DFT-r2SCAN gives the (101) surface of GaMg2 (space group Pnma) a surface energy σ of 0.8 J/m^2. DFT-r2SCAN predicts that the (010) surface of KAsO3 (space group P2_12_12_1) (O termination above O) has a surface energy σ of 0.4 J/m^2. DFT-r2SCAN predicts that the (11-20) surface of ZrOs2 (space group P63/mmc) has a surface energy σ of 2.8 J/m^2. MACE-MPA-0 (machine-learned potential) predicts that the (110) surface of Mn2Ta2O7 (space group C2/m) (10.5 Å film) (remark: not the ground state) has a surface energy σ of 0.8 J/m^2. DFT-r2SCAN predicts that the (101) surface of TcNb2 (space group I4/mmm) has a surface energy σ of 3.0 J/m^2. DFT-r2SCAN gives the (102) surface of IrFe2 (space group I4/mmm) a surface energy σ of 2.6 J/m^2. DFT-r2SCAN gives the (201) surface of Ni4CaAs2 (space group P4_2/mnm) (no spin) a surface energy σ of 1.3 J/m^2. r2SCAN+rVV10 gives the (01-12) surface of Sc5SbTe4 (space group R-3m) a surface energy σ of 0.8 J/m^2. DFT-r2SCAN predicts that the (100) surface of rutile GeO2 (space group P4_2/mnm) (O termination above Ge) has a surface energy σ of 1.2 J/m^2. DFT-r2SCAN gives the (11-21) surface of HfIn2Y6N9 (space group P-31m) a surface energy σ of 1.3 J/m^2. r2SCAN+U predicts that the (011) surface of FePO4 (space group Imma) has a surface energy σ of 0.8 J/m^2. r2SCAN+rVV10 predicts that the (33-1) surface of InGa2Sb3 (space group Cc) has a surface energy σ of 0.6 J/m^2.